[PET-OMAD-S (machine-learned potential)] KLiSbTl in R3m, no. 160: cell volume V (hexagonal axes, 12 atoms) = 373.9 Å³, volume per atom = 31.16 Å³